Calculated properties

r²SCAN+rVV10 run on Cs2MoS4 (Pnma) finished: E_f = -1.19 eV/atom
PBEsol run on Au2InTh (Fm-3m, cubic) finished: calculated energy gap = 0.00 eV